First-principles data

r2SCAN+rVV10 gives C20H16N4O4 [No. 2] a mean electron effective mass of 6.80 m_e.
r2SCAN+rVV10 predicts that zinc-blende beryllium polonide [No. 216] has a mean electron effective mass of 0.36 m_e.
mTASK predicts that BaLa2Se4 [Fd-3m] has a mean electron effective mass of 0.87 m_e.
r2SCAN+U predicts that VMgSi2O6 [No. 15] has a mean electron effective mass of 0.47 m_e.